DFT results

With PBEsol, we obtain for cubic LaYOs4 in F-43m, cubic a calculated density of 15.03 g/cm³, an average nearest-neighbor distance ⟨dNN⟩ of 2.833 angstrom, a lattice parameter a of 7.589 angstrom and an avg. NN distance at the Os site (6 neighbors) of 2.683 angstrom.
With r2SCAN, we obtain for tetragonal U2SbTe in P4/mmm, tetragonal a calculated density of 9.35 g/cm³, a formation energy with respect to competing phases of 9 meV per atom, an atomization energy per atom of 4.79 eV per atom and a total DOS at the Fermi energy of 0.62 per eV per atom.